Calculated properties

r2SCAN+rVV10 predicts that the gold niobium selenide Au3NbSe4 in P-43m, cubic has a magnetic moment of 0.00 μB/formula unit. DFT (r2SCAN) gives the Ca-Ni-Cu compound Ca2Ni3Cu in R-3m, rhombohedral a magnetic moment of 0.00 μB/formula unit.